Calculated properties

HgSnS (P3m1), electrons | HSE06 + SOC | maximum power factor divided by relaxation time at 300 K: 12 ×10¹⁰ W/(m K² s) | maximum power factor divided by relaxation time at 600 K: 36 ×10¹⁰ W/(m K² s) | maximum power factor divided by relaxation time at 900 K: 71 ×10¹⁰ W/(m K² s)
Pt8Ag (I4/mmm) | r²SCAN | min. optical phonon freq. at Γ (imag. as negative): 92.03 cm^-1
tetragonal MgCs<sub>2</sub>H<sub>4</sub> (I4/mmm) | r²SCAN | second-order elastic constant C<sub>11</sub>: 36.5 GPa | second-order elastic constant C<sub>12</sub>: 12.8 GPa | second-order elastic constant C<sub>13</sub>: 7.0 GPa | second-order elastic constant C<sub>33</sub>: 29.9 GPa | second-order elastic constant C<sub>44</sub>: 7.0 GPa | second-order elastic constant C<sub>66</sub>: 29.5 GPa
tetragonal CaCs<sub>4</sub>F<sub>5</sub> (I4/m) | r²SCAN | near-Fermi-level density of states (DOS, window half-width ≈ 0.4 eV): 0.151 states/eV per atom
cubic Co<sub>4</sub>NbZr (F-43m) | r²SCAN | volume: 13.4 Å3/atom
tetragonal Ir<sub>6</sub>NiFe (P4/mmm) | r²SCAN | density of states at the Fermi level with spin-orbit coupling: 1.03 per eV per atom | cohesive energy with SOC: 5.95 eV per atom
cubic Sn<sub>6</sub>SiO<sub>8</sub> (F-43m) | HSE | computed energy gap: 2.20 eV
Hf-doped ZrO<sub>2</sub> glass (10 cation % Hf) | r²SCAN+rVV10 (remark: a learned potential made the glass) | Born effective charge averaged over Hf atoms: 5.13 e | Born effective charge averaged over O atoms: -2.60 e | Born effective charge averaged over Zr atoms: 5.21 e
Al6N5As (R3), -0.5% biaxial strain in the (0001) plane | HSE | volume: 11.9 Å3/atom
hexagonal BaZrSe3 (P63/mmc), electrons | r²SCAN + SOC (remark: The undoped crystal's own electrons and holes change the coefficient by 10 μV/K or more up to 10¹⁹ per cm³ at 300 K, up to 10²⁰ at 600 K and up to 10²⁰ at 900 K, and the second set's often at heavier doping and lower temperature too. Those values, of which some even have their sign reversed, hang on the gap, and on giving electrons and holes the same relaxation time. r2SCAN can close a real gap. HSE06 gives these bands a gap of 0.02 eV) | highest power factor normalised by the relaxation time at 300 K with a Seebeck coefficient of magnitude no less than 100 microvolts per K: 6.3 ×10¹⁰ W/(m K² s)
tetragonal Sn<sub>4</sub>CuFe (I4/mcm) | r²SCAN | mean Bader effective charge Q<sub>B</sub> of Fe: -0.05 e | mean Bader effective charge Q<sub>B</sub> of Cu: -0.11 e | mean Bader effective charge Q<sub>B</sub> of Sn: 0.04 e
GaInZr4C2 (P-6m2) | r²SCAN | interband imaginary permittivity ε″ at 0.5 eV: 23 | interband imaginary permittivity ε″ at 0.75 eV: 23 | interband imaginary permittivity ε″ at 1 eV: 23 | interband imaginary permittivity ε″ at 1.25 eV: 18 | interband imaginary permittivity ε″ at 1.5 eV: 19 | interband imaginary permittivity ε″ at 2 eV: 17
monoclinic ZnPbK<sub>2</sub>O<sub>4</sub> (Pc) | r²SCAN | shear elastic modulus: 22 GPa | Young's modulus: 57 GPa
orthorhombic AlCrTa (Amm2) | r²SCAN (remark: metallic, and in good metals electrons carry most of the heat) | ratio of bulk modulus to shear modulus: 1.66 | longitudinal speed of sound: 5.64 km s⁻¹ | sound velocity v<sub>T</sub> (shear mode): 3.26 km s⁻¹ | Debye sound velocity v<sub>D</sub>: 3.62 km s⁻¹ | characteristic Debye temperature Θ: 440 K | κ<sub>ph</sub>,min: 1.1 W m⁻¹ K⁻¹
K2RaU2O7 (I4/mmm) | r²SCAN+U | electron eff. mass (ab plane): 2.6 m₀
tetragonal Al<sub>8</sub>Cu<sub>4</sub>Ho (I4/mmm) | r²SCAN | formation energy per atom: -0.34 eV per atom
Sc2PtAu6 (C2/m) | r²SCAN | closest Sc–Pt contact distance: 2.77 Å | first-neighbor distance r(Au–Au): 2.78 Å
tetragonal Be<sub>2</sub>Dy<sub>2</sub>GeO<sub>7</sub> (P-42<sub>1</sub>m) | r²SCAN | average on-site force constant of Dy: 223 N/m | average on-site force constant of Be: 282 N/m | average on-site force constant of Ge: 642 N/m | average on-site force constant of O: 268 N/m
orthorhombic Zn<sub>2</sub>PtMn (Pmmn) | r²SCAN | second-order elastic constant C<sub>44</sub>: 68.2 GPa | second-order elastic constant C<sub>55</sub>: 33.6 GPa | second-order elastic constant C<sub>66</sub>: 57.1 GPa
orthorhombic Al<sub>4</sub>Zn<sub>2</sub>Sr (Cmmm) | r²SCAN | average volume of strontium atoms by Bader partitioning: 18.8 Å3 | average volume of zinc atoms by Bader partitioning: 23.2 Å3 | average volume of aluminum atoms by Bader partitioning: 17.2 Å3
orthorhombic GaSbO<sub>3</sub> (Pcca) | r²SCAN | energy separation between the two highest valence bands: 0.09 eV
monoclinic MgSnP<sub>2</sub>O<sub>8</sub> (C2/m), electrons in the conduction band | r²SCAN + SOC | S (300 K, doping 1e+18 cm⁻³): -423 μV/K | S (300 K, doping 1e+19 cm⁻³): -231 μV/K | S (300 K, doping 1e+20 cm⁻³): -79 μV/K | S (300 K, doping 1e+21 cm⁻³): -19 μV/K
KLaPdO3 (C2/m) | r²SCAN | second-order elastic constant C<sub>44</sub>: 25.2 GPa | second-order elastic constant C<sub>55</sub>: 29.0 GPa | second-order elastic constant C<sub>66</sub>: 56.4 GPa | second-order elastic constant C<sub>15</sub>: 13.7 GPa | second-order elastic constant C<sub>25</sub>: 4.4 GPa | second-order elastic constant C<sub>35</sub>: -0.2 GPa
Ti3CAsN (P-3m1), neutral Ti vacancy (next to 3 C), 48-atom cell, from the pure elements | r²SCAN | ΔE<sub>f</sub>: 5.18 eV